Within PBE+D3(BJ), an atomically thin sheet of Sb2Se2Te (R3m) (3-layer slab) is found to have a cleavage energy of 0.49 J m⁻².